[DFT (LDA)] CuAl in Pnma, keeping the AuAl lattice: calculated band gap E_g = 0.00 eV; vs expt.: unstrained CuAl (C2/m): band gap = 0 eV (metallic, no gap)
[DFT (r2SCAN)] Ag5Al in P-62m: absorption cross section per unit volume of a small sphere in water from 400 to 700 nm = 24 μm²/μm³, absorption cross section per unit volume of a small sphere in water from 700 to 1350 nm = 1.9 μm²/μm³
[hybrid DFT (HSE06)] La2Ti2SiO9 in C2/m: calculated band gap E_g = 4.37 eV
[DFT (r2SCAN)] La2Pt4AuP3 in P-4m2: product of resistivity and electron mean free path along the least favourable axis = 32.1 ×10⁻¹⁶ Ω m²
[hybrid DFT (HSE06)] CaMg3SiN4 in I41/a, carbon at the nitrogen position (CN), site (0.05, 0.43, 0.7), multiplicity 16, Wyckoff letter f: ε(1+/0) − E_v = 0.82 eV, E_c − ε(1+/0) = 2.88 eV, ε(0/1-) − E_v = 1.52 eV, E_c − ε(0/1-) = 2.18 eV
[HSEsol] AlGaSSe2 in Cm, Cm ordering, 57% unlike pairs: calculated band gap E_g = 2.59 eV
[DFT (PBEsol)] SrHfNb2O8 in P-3m1: calculated band gap E_g = 4.28 eV
[DFT (r2SCAN)] RuAl2 in I4/mmm, at 600 K: median mean free path of heat carriers = 12 nm, median group velocity of heat-carrying phonons = 3.6 km/s, median relaxation time τ of the heat carriers = 3.3 ps
[DFT (r2SCAN)] Li2ZnSiO4 in Pmn21: elastic tensor component C11 = 230 GPa, elastic tensor component C12 = 73.6 GPa, elastic tensor component C13 = 62.6 GPa, elastic tensor component C22 = 155 GPa, elastic tensor component C23 = 51.0 GPa, elastic tensor component C33 = 183 GPa
[DFT (r2SCAN)] Hf3AgN in Cmcm: mean ε2 over 800–2500 nm (interband only, no Drude term) = 25
[DFT (r2SCAN)] SnGe3Se3Te in Pm: harmonic average of the effective mass of holes over crystal directions = 0.391 m_0
[hybrid DFT (HSE06)] Cd3BeS4 in I-42m, native beryllium interstitial (Be_i) (remark: further charges may be stable): ε(2+/1+) − E_v = 2.56 eV, E_c − ε(2+/1+) = 0.14 eV, ε(1+/0) − E_v = 2.67 eV, E_c − ε(1+/0) = 0.04 eV
[r2SCAN+U] Sr2AmMoO6 in P21/c: magnetic moment at the Am site = 5.18 Bohr magnetons, magnetic moment at the Mo site = 0.70 Bohr magnetons
[r2SCAN+rVV10] half-Heusler niobium iron antimonide (110) covered by cubic trimolybdenum silicide (110) (remark: this method failed a lab check: work of separation): ideal work of separation (W_sep) = 4.28 J m⁻²
[DFT (r2SCAN)] Sr3Cu2Si4 in C2/m: absorption cross section per unit volume of a small sphere in water from 400 to 700 nm = 15 μm²/μm³, absorption cross section per unit volume of a small sphere in water from 700 to 1350 nm = 8.0 μm²/μm³
[DFT (r2SCAN)] Na6(PO4)2·H2O in C2/c: band gap pressure coefficient = 114 meV/GPa, calculated volume deformation potential of the band gap a_V = -6.01 eV, calculated direct-gap volume deformation potential a_V = -6.01 eV, bulk modulus = 52.6 GPa